{"compound": "Hf2 S2 Se1 Te1", "space_group": "Cm", "system": "Cm site ordering, fraction of unlike pairs = 50%", "method": "B1WC", "remark": "doubtful: it includes the strain energy of another functional's geometry", "energy per atom referenced to the Pm-ordered phase with 60% unlike pairs [meV atom⁻¹]": -11.43}